Calculated properties

Calculations on Tl<sub>2</sub>CdSnTe<sub>4</sub> in I-42m, tetragonal with r2SCAN+rVV10 yield a Te-site V<sub>zz</sub> of 40.1 ×10²¹ V/m² and a Te quadrupolar asymmetry parameter η<sub>Q</sub> of 0.47.

With r2SCAN+rVV10, we obtain for GaSiPS in P3m1, trigonal a gallium 4s occupation number per atom of 1.1, a band center ε_4s − E<sub>VBM</sub> of occupied Ga states of -7.68 eV, a gallium 4p occupation number per atom of 1.8, a silicon 3p occupation number per atom of 2.6, a phosphorus 3p occupation number per atom of 3.6 and a band center ε_3p − E<sub>VBM</sub> of occupied P states of -3.51 eV.

With r2SCAN+rVV10, we obtain for CoAlCrBSe<sub>6</sub> in C2/m, monoclinic a D<sub>calc</sub> of 5.44 g/cm3, a crystal binding energy relative to isolated atoms of 4.01 eV atom⁻¹ and a DOS at the Fermi level of 0.343 per eV per atom.

With r2SCAN, we obtain for Be2Cm2GeO7 in P-421m an electron eff. mass (ab plane) of 0.44 mₑ and a c-axis electron effective mass of 0.50 mₑ.

Calculations on C<sub>20</sub>H<sub>26</sub>O<sub>16</sub>Zn<sub>2</sub> in P-1, triclinic with r2SCAN+rVV10 yield a bulk elastic modulus of 30 GPa.

With r2SCAN+rVV10, we obtain for amorphous Sb<sub>0.56</sub>Se<sub>0.44</sub> (remark: a learned potential made the glass) a material density of 5.541 g/cm3, a Young modulus of 23.835 GPa, a mean coordination of 2.700, a mean bond length of 2.730 angstrom and a formation energy of -0.091 eV atom⁻¹.

Calculations on Ni<sub>2</sub>Ga<sub>2</sub>Si in P-3m1, trigonal with r2SCAN yield a V/N of 13.0 Å^3/atom.

With r2SCAN+DMFT at 600 K with J = 1 eV and a fixed double counting, we obtain for Mo6Fe7 in R-3m (j: 1.0, double counting: fixed, kelvin: 600) a share of the density of states projected onto magnetic ions at the poorer gap edge in dynamical mean-field theory (0 if there is no gap or a wide band sets it) of 0.00 %.

With r2SCAN+rVV10, we obtain for Pd<sub>2</sub>SnO<sub>6</sub> in C2/m, monoclinic a theoretical smallest direct gap of 1.81 eV and a theoretical band-gap energy (incl. SOC) of 1.53 eV.

With HSE06, we obtain for K2Ge2O5 in C2/c a total magnetic moment per atom of 0.00 Bohr magnetons per atom.

With r2SCAN, we obtain for FrLiAmO<sub>3</sub> in Cmcm, orthorhombic a degree of spin polarization of the current of 100 %.

Calculations on ZrNbNi<sub>6</sub> in P-6m2, hexagonal with r2SCAN yield a wavelength of the dip in reflectivity of 390 nm and a reflectance at the dip of 56 %.

Calculations on Y2NBi in P4/nmm (+1% biaxial strain in the (110) plane) with r2SCAN yield a V/N of 23.8 Å^3/atom.

With HSE06 + spin-orbit coupling, we obtain for ZrOTe in P4/nmm, tetragonal an intrinsic σ/τ along the a axis at 600 K of 0.00057 ×10¹⁸ per Ω m s, an intrinsic σ/τ along the a axis at 900 K of 0.033 ×10¹⁸ per Ω m s, a c-axis electrical conductivity per relaxation time σ/τ of the undoped material at 600 K of 0.00016 ×10¹⁸ per Ω m s and a c-axis electrical conductivity per relaxation time σ/τ of the undoped material at 900 K of 0.0091 ×10¹⁸ per Ω m s.

Calculations on K<sub>3</sub>PmAc<sub>2</sub>S<sub>6</sub> in C2/m, monoclinic with r2SCAN+rVV10 yield a hole effective mass at 28° from [101] of 2.2 mₑ, a hole effective mass along the b axis of 2.6 mₑ and a hole effective mass at 13° from [10−1] of 4.2 mₑ.

With PBEsol, we obtain for a (010)-oriented surface of PtPdRb<sub>2</sub>O<sub>4</sub> in Amm2, #38 (7.3 Å film) a mean density of states in a window of roughly ±0.2 eV centred on E<sub>F</sub> of 0.776 states/eV per atom.